Simulation summary

| Compound | Space group | Functional | Result |
|---|---|---|---|
| Sc$_5$AlN$_6$ | P2/m | optPBE-vdW | unit cell volume 133.2 Å³; number of atoms in the cell 12 |
| Ca$_2$SrWO$_6$ | C2/m | HSE06 | unit-cell volume 280.6 Å³; number of formula units Z 2 |
| GeSi$_3$ | Cm | PBE | cell volume 549.6 Å³; number of formula units Z 6 |
| HfSnO$_4$ | I4$_1$/amd | PET-OMAD-S (machine-learned potential) | cell volume V 308.4 Å³; number of atoms in the cell 24 |
| TiTaSi | P4/nmm | TM | cell volume V 98.17 Å³; number of atoms in the cell 6 |
| LiPd$_6$B | R$\bar{3}$ | r2SCAN | unit cell volume (hexagonal axes) 335.3 Å³; number of formula units Z 3; volume per atom 13.97 Å³ |
| Th$_2$SCl$_2$ | R$\bar{3}$m | r²SCAN+rVV10 | conventional cell volume (hexagonal axes, 15 atoms) 392.2 Å³ |
| Hf$_2$GaC | R3m | r²SCAN+SOC | conventional cell volume (hexagonal axes) 194.6 Å³; number of formula units Z 3 |